Computed values

According to r²SCAN, BaAg₂O₄ (space group I4₁/a) (absolute temperature 300 K) has a lattice thermal conductivity within one 100 nm grain (a) of 5.5 W/(m K), a lattice thermal conductivity within one 100 nm grain (b) of 5.5 W/(m K) and a lattice thermal conductivity within one 100 nm grain (c) of 5.7 W/(m K). At the r2SCAN+rVV10 level, OsBr3Cl (space group Cc) shows a mean electron mass of 8.40 m_e. According to r²SCAN, Sm₃Co₂Ge₄ (space group C2/m) has a density of 8.04 g/cm³, an energy above competing phases of 27 meV/atom and a states at Fermi level of 0.46 per eV per atom. According to r2SCAN+U, K₃NaPu₂O₆ (space group C2/c) has a net moment of 0.67 μB/atom.